{"compound": "BeMg3S4", "space_group": "I-42m", "method": "DFT (PBEsol)", "ΔHf [eV per atom]": -1.30}
{"compound": "Cd4HgS4Se", "space_group": "R3m", "method": "r²SCAN+SOC", "remark": "doubtful: it includes the strain energy of another functional's geometry", "ΔHf [eV per atom]": -0.69}